Simulation summary

r2SCAN with spin-orbit coupling, self-consistent run on FeTe (P63/mmc, hexagonal) finished: MAE per unit volume K in r2SCAN with self-consistent spin-orbit coupling = 0.94 MJ/m³, MAE per magnetic atom (r2SCAN, self-consistent) = 0.247 meV
r2SCAN with spin-orbit coupling, self-consistent run on ThHf2Fe9 (R-3m) finished: MAE per unit volume K in r2SCAN with self-consistent spin-orbit coupling = 2.53 MJ/m³, MAE per magnetic atom (r2SCAN, self-consistent) = 0.311 meV